Computed values

We ran r2SCAN with HSE06 band edges on O vacancy in BaNb2O4 [Pbcm] (site 4d at 0.48 0.65 0.25, in the growth that favours it most) and found that its formation energy with the Fermi level at midgap is 1.21 eV. When the K vacancy in Au3K3Sb2 [R-3m] (Wyckoff position 6c at (0, 0, 0.42), growth conditions giving the defect its lowest formation energy) is calculated with r2SCAN+rVV10 with HSE06 band edges, the formation energy with the Fermi level at midgap is 0.58 eV. When Li on Cd's site in Mg2HgCdSe4 [I-42m] (in the growth that favours it most) is calculated with r2SCAN+rVV10 with HSE06 band edges, the formation energy with the Fermi level at midgap is 0.41 eV. When a substitutional Te impurity at the Sb site in Sb2S6O21 [P-1] (2i, frac. coords. 0.24 0.08 0.74, growth conditions minimizing the defect's E_form) is calculated with r2SCAN+rVV10 with HSE06 band edges, the formation energy with the Fermi level at midgap is 1.08 eV. We ran r2SCAN+rVV10 with HSE06 band edges on Te on Se's site in Al2TeSe2 [I41md] (in the growth that favours it most) (remark: further charges may be stable) and found that its formation energy with the Fermi level at midgap is 0.14 eV. We ran r2SCAN with HSE06 band edges on a substitutional P impurity at the S site in Hf2N2S [P-3m1] (in the growth limit that most favours this defect) and found that its formation energy with the Fermi level at midgap is 0.41 eV. We ran r2SCAN with HSE06 band edges on Mg vacancy in spinel MgSc2Se4 [Fd-3m] (in the growth that favours it most) and found that its formation energy with the Fermi level at midgap is 0.65 eV. We ran r2SCAN+rVV10 with HSE06 band edges on a K interstitial in BeK4P2 [R-3m] (in the growth limit that most favours this defect) and found that its formation energy with the Fermi level at midgap is -0.31 eV. We ran r2SCAN with HSE06 band edges on a substitutional F impurity at the Te site in ternary skutterudite Co2Ge3Te3 (18f (0.02, 0.18, 0.33), growth conditions giving the lowest defect formation energy) (remark: further charges may be stable) and found that its formation energy with the Fermi level at midgap is 2.19 eV. When an O interstitial in yttrium molybdate (Y2Mo3O12) [P-421m] (in the growth limit that most favours this defect) is calculated with r2SCAN with HSE06 band edges, the formation energy with the Fermi level at midgap is 2.38 eV. We ran r2SCAN with HSE06 band edges on a substitutional O impurity at the S site in silver thiophosphate (Ag3PS4) [Pmn21] (2a site at x = 0, y = 0.81, z = 0.16, growth conditions giving the lowest defect formation energy) and found that its formation energy with the Fermi level at midgap is 0.49 eV. We ran r2SCAN+rVV10 with HSE06 band edges on F on S's site in Mg2Ga2SeS4 [P-3m1] (site 2d at 1/3 2/3 0.81, in the growth that favours it most) and found that its formation energy with the Fermi level at midgap is 1.28 eV. When a substitutional Pm impurity at the Ca site in ilmenite-type calcium stannate (in the growth limit that most favours this defect) is calculated with r2SCAN with HSE06 band edges (remark: further charges may be stable), the formation energy with the Fermi level at midgap is -0.31 eV. When a substitutional Be impurity at the B site in γ-bismuth triborate [P21/c] (at (0.32, 0.66, 0.79), Wyckoff 4e, for the growth condition that minimizes the defect's E_f) is calculated with r2SCAN with HSE06 band edges (remark: further charges may be stable), the formation energy with the Fermi level at midgap is 0.19 eV. When the Cu vacancy in CuLa3GeSe7 [P63] (in the growth limit that most favours this defect) is calculated with r2SCAN+rVV10 with HSE06 band edges (remark: further charges may be stable), the formation energy with the Fermi level at midgap is -0.02 eV. When the U vacancy in UCaBa2O6 [C2/m] (in the growth limit that most favours this defect) is calculated with r2SCAN with HSE06 band edges (remark: further charges may be stable), the formation energy with the Fermi level at midgap is 6.47 eV. We ran r2SCAN with HSE06 band edges on a substitutional Cd impurity at the In site in indium gallium zinc oxide (ZnInGaO4) [R3m] (in the growth limit that most favours this defect) (remark: further charges may be stable) and found that its formation energy with the Fermi level at midgap is 1.33 eV. When the C vacancy in Sr3CoC3N3 [P63/m] (in the growth limit that most favours this defect) is calculated with r2SCAN with HSE06 band edges, the formation energy with the Fermi level at midgap is 0.97 eV. When a substitutional Ce impurity at the Zr site in polar orthorhombic zirconia (in the growth limit that most favours this defect) is calculated with r2SCAN with HSE06 band edges (remark: further charges may be stable), the formation energy with the Fermi level at midgap is 0.66 eV. We ran r2SCAN with HSE06 band edges on Ga on Sn's site in Ba3Sn2 [P43212] (in the growth that favours it most) and found that its formation energy with the Fermi level at midgap is 0.72 eV. We ran r2SCAN with HSE06 band edges on a substitutional O impurity at the Sb site in half-Heusler PdYSb (in the growth limit that most favours this defect) and found that its formation energy with the Fermi level at midgap is 4.09 eV. When Sb on Se's site in SrTeSe2 [Pm] (site 2c at -0.01 0.25 0.65, in the growth that favours it most) is calculated with r2SCAN+rVV10 with HSE06 band edges (remark: further charges may be stable), the formation energy with the Fermi level at midgap is 1.71 eV. We ran r2SCAN with HSE06 band edges on a substitutional Pr impurity at the Sc site in GaScMgO4 [Imma] (in the growth limit that most favours this defect) and found that its formation energy with the Fermi level at midgap is 2.75 eV. When Se on S's site in InSbS [C2/m] (in the growth that favours it most) is calculated with r2SCAN+rVV10 with HSE06 band edges, the formation energy with the Fermi level at midgap is -0.08 eV. We ran r2SCAN with HSE06 band edges on the S vacancy in hafnium oxysulfide (HfOS) [P213] (in the growth limit that most favours this defect) (remark: further charges may be stable) and found that its formation energy with the Fermi level at midgap is 1.31 eV. We ran r2SCAN with HSE06 band edges on Sb on Te's site in Ca3Zn3Te2O12 [Ia-3d] (in the growth that favours it most) (remark: further charges may be stable) and found that its formation energy with the Fermi level at midgap is 0.51 eV. We ran r2SCAN with HSE06 band edges on a substitutional Li impurity at the Cd site in SnCdCu2Se2S2 [Fmm2] (in the growth limit that most favours this defect) and found that its formation energy with the Fermi level at midgap is 0.24 eV. When the Ag vacancy in AgBaAs [P63/mmc] (in the growth limit that most favours this defect) is calculated with r2SCAN+rVV10 with HSE06 band edges, the formation energy with the Fermi level at midgap is -0.22 eV. When a substitutional F impurity at the O site in palladium nitrate (Pd(NO3)2) [P21/c] (position 4e, fractional coordinates 0.03, 0.19, 0.21, with the crystal's decomposition phases as atomic reservoirs) is calculated with r2SCAN+rVV10 with HSE06 band edges (remark: further charges may be stable), the formation energy with the Fermi level at midgap is 1.48 eV. When a substitutional Cl impurity at the S site in TaAg3S4 [P-43m] (in the growth limit that most favours this defect) is calculated with r2SCAN+rVV10 with HSE06 band edges, the formation energy with the Fermi level at midgap is 1.81 eV. We ran r2SCAN+rVV10 with HSE06 band edges on Al on the Ca site in Al2CaBa2P4 [C2/m] (in the growth limit that most favours this defect) and found that its formation energy with the Fermi level at midgap is 0.76 eV. When a substitutional Br impurity at the Se site in InSe3 [P1] (1a site at x = 0.56, y = 0.9, z = 0.86, growth conditions giving the lowest defect formation energy) is calculated with r2SCAN+rVV10 with HSE06 band edges, the formation energy with the Fermi level at midgap is 1.19 eV.